Ga₄Zn₃PdBa₂ (space group P-4m2)
functional: r2SCAN
plasma frequency: 4.44 eV
r.m.s. Fermi speed: 6.28 ×10⁵ m/s
electrical resistivity times electron MFP: 16.7 ×10⁻¹⁶ Ω m²
minimum plasma energy ħω_p: 3.05 eV
maximum plasma energy ħω_p: 4.99 eV
ρ × λ (best axis): 13.2 ×10⁻¹⁶ Ω m²

ZnPdHf₂Ge₂ (space group Pmc2₁)
functional: r2SCAN
interband part of Im ε(ω) at a photon energy of 3 eV: 15
interband part of Im ε(ω) at a photon energy of 5 eV: 12

Li₃AsSe₄ (space group Pmn2₁)
functional: r2SCAN
effective mass of electrons: 0.95 m0

Mg6AgGa5 (space group Cmmm)
functional: r2SCAN
interband part of Im ε(ω) at a photon energy of 0.5 eV: 101
interband part of Im ε(ω) at a photon energy of 0.75 eV: 48
interband part of Im ε(ω) at a photon energy of 1 eV: 37
interband part of Im ε(ω) at a photon energy of 1.25 eV: 35
interband part of Im ε(ω) at a photon energy of 1.5 eV: 18
interband part of Im ε(ω) at a photon energy of 2 eV: 12

WNbSe₃Te (space group P3m1), neutral tellurium vacancy (site 2 of 2), 48-site supercell, all Δμ = 0 relative to the elemental phases
functional: PET-MAD-S 1.6 (machine-learned potential)
remark: doubtful: it includes the strain energy of another functional's geometry
E_f: 2.20 eV

Hf7Ni3 (space group P63mc)
functional: r2SCAN
V/N: 18.9 Å^3/atom

Sc₂Se₂S (space group C2/m)
functional: r2SCAN
E_above_hull: 8 meV atom⁻¹
cohesive energy (E_coh): 5.25 eV atom⁻¹
density: 4.01 g/cm^3

AgCd2GaS4 (space group Pmn21), In on Cd's site
functional: HSE06
remark: further charges may be stable
E(0/+) - E_VBM: 2.19 eV
donor ionization energy (0/+): 0.03 eV

InLa₃Ge (space group Fmm2)
functional: r2SCAN
bulk modulus B: 49 GPa

CuTl₂LiSe₂ (space group Ibam)
functional: HSE06
computed band gap: 0.80 eV

AlInZnTe₃Se (space group P1)
functional: r²SCAN+rVV10 and r²SCAN
Froehlich coupling parameter of the electron polaron: 0.528
binding energy of the electron polaron: 13 meV
polaron-renormalized electron effective mass: 0.45 m0
hole Fröhlich coupling constant: 0.600
hole-polaron binding energy Eb: 15 meV
mean polar LO phonon energy: 26 meV

Pr₄Na₅Ge₄O₁₆F (space group I-4)
functional: r2SCAN
vibrational Helmholtz energy A_vib at 50 K: 59 meV atom⁻¹
vibrational Helmholtz energy A_vib at 100 K: 57 meV atom⁻¹
vibrational Helmholtz energy A_vib at 200 K: 45 meV atom⁻¹
vibrational Helmholtz energy A_vib at 298 K: 25 meV atom⁻¹
vibrational Helmholtz energy A_vib at 600 K: -74 meV atom⁻¹
vibrational Helmholtz energy A_vib at 1000 K: -262 meV atom⁻¹

Pd₂InAu (space group Pmm2)
functional: HSE06
bulk modulus B: 130 GPa

Zn₂PdMg (space group Pmmn)
functional: r2SCAN
ΔHf: -0.42 eV atom⁻¹

AcTl₂SbTe₄ (space group P2/m)
functional: r²SCAN+rVV10
mean Bader charge on thallium atoms: 0.46 e
mean Bader charge on actinium atoms: 1.87 e
mean Bader charge on antimony atoms: 0.69 e
mean Bader charge on tellurium atoms: -0.87 e

Ti3Sn7O20 (space group Cmmm), F on O's site, site 8o at 0.2 0 0.3, in the growth that favours it most
functional: r²SCAN with HSE06 band edges
remark: further charges may be stable
midgap formation energy: -0.71 eV

Sn₂AlAgSr (space group I-4m2)
functional: r2SCAN
spectral reflectance R(λ) at 450 nm: 56 %
spectral reflectance R(λ) at 550 nm: 60 %
spectral reflectance R(λ) at 633 nm: 54 %
spectral reflectance R(λ) at 650 nm: 52 %

ScTl₃Sb₂Se₆ (space group C2/m)
functional: r²SCAN+rVV10
Sc–Se nearest-neighbor distance: 2.74 Å
Sb–Se nearest-neighbor distance: 2.86 Å
Tl–Se nearest-neighbor distance: 3.22 Å

Bi₂Ba₆NF (space group Fm-3m)
functional: r²SCAN+rVV10
spectral reflectance R(λ) at 450 nm: 36 %
spectral reflectance R(λ) at 550 nm: 28 %
spectral reflectance R(λ) at 633 nm: 20 %
spectral reflectance R(λ) at 650 nm: 18 %

MnCoPtAl (space group F-43m)
functional: PBEsol
lowest optical-branch frequency at the BZ center (negative for an imaginary mode): 185.0 cm^-1

Ga₂Au₃ (space group P-3m1)
functional: MS-B86bl
density of states within about 0.2 eV of the Fermi energy: 0.291 states/eV per atom

Ga₂Cu₂Pt (space group C2/m)
functional: r2SCAN
ΔHf: -0.31 eV atom⁻¹

Pb2HgSnTe4 (space group R3m)
functional: PBEsol
ΔHf: -0.25 eV atom⁻¹

ScPt2Ga (space group P4/mmm)
functional: PBEsol
directionally averaged resistivity–mean free path product: 12.42 10⁻¹⁶ Ω m²
basal-plane ρλ: 8.479 10⁻¹⁶ Ω m²
ρλ along the c-axis: 174.5 10⁻¹⁶ Ω m²
Poisson's ratio νH in the Hill approximation: 0.364
vL (polycrystal): 4.257 km s⁻¹
speed of sound (shear waves, polycrystal): 1.968 km s⁻¹